Simulation summary

- BiAsO4 [I41/a]: HSE06 net magnetic moment 0.00 μB/formula unit
- VCr3S6 [R-3]: r²SCAN+rVV10 (remark: not the ground state) net moment 11.0 μB per formula unit
- Tb6CoBi2 [P-62m]: r2SCAN (remark: 4f moments left out) magnetic moment 3.3 μB per formula unit
- monazite-type NdVO4: r2SCAN (remark: 4f moments left out) net magnetic moment 0.00 μB/formula unit
- rock-salt DyS: r2SCAN (remark: 4f moments left out) total spin moment 0.00 μB per formula unit
- Ba2PbTiO6 [Fm-3m]: r²SCANh magnetic moment per formula unit 0.00 μB
- RhPd5Pt6 [Immm]: r2SCAN net moment 5.26 μB/formula unit
- CrCo3 [Pmmm]: PBEsol+SOC (remark: another spin order may be lower) total magnetic moment 1.82 μB per formula unit
- NpBr6Cl [C2/m]: r²SCAN+rVV10 net moment per formula unit 0.00 μB
- SrCaTe2 [R-3m]: r2SCAN magnetic moment 0.00 μB per formula unit
- GdCuW2O8 [P-1]: PBE+U total spin moment 7.00 μB/formula unit
- VRh6Zn5 [Cmmm]: r2SCAN total spin moment per formula unit 0.00 μB
- Ag23CuS8Br8 [Cm]: r²SCANh magnetic moment 0.00 μB per formula unit
- YGaH2 [Cmcm]: r²SCAN+rVV10 magnetic moment 0.00 μB/formula unit
- Zr4InC2 [P6_3/mmc]: r2SCAN total magnetic moment per formula unit 0.00 μB
- half-Heusler DyPtBi: MS0 (remark: other calculations of this phase find no net moment) total magnetic moment per formula unit 4.87 μB
- WCl3 [P-62m]: HSE06+D3 total spin moment 0.00 μB per formula unit
- Fe2BiAsO6 [Cmc21]: r2SCAN total magnetic moment 0.00 μB per formula unit
- ErAgTe2 [P-421m]: HSE06 (remark: other calculations of this phase find no net moment) magnetic moment 3.0 μB per formula unit
- CaLaFeCrO6 [Pc]: r²SCAN+U net magnetic moment 0.00 μB per formula unit
- RuNbO4 [Cmmm]: PBEsol+U net magnetic moment 0.18 μB per formula unit
- MnCoSn2 [P2/m]: PBE (remark: another spin order may be lower) total magnetic moment per formula unit 2.71 μB
- rhombohedral GdOF: r2SCAN magnetic moment 0.00 μB per formula unit
- SrLaMgHfO5F [P2_1]: HSE06 net magnetic moment 0.00 μB per formula unit